Simulation summary

* ordered Cd₀.₂Zn₀.₈Se in R3m, Zn self-interstitial, in the growth that favours it most: r²SCAN with HSE06 band edges (remark: further charges may be stable) formation energy (E_F = E_g/2) 1.11 eV
* Zn2Ge2AsP3 in C2, Er on Zn's site, in the growth that favours it most: r²SCAN with HSE06 band edges formation energy (E_F = E_g/2) 2.63 eV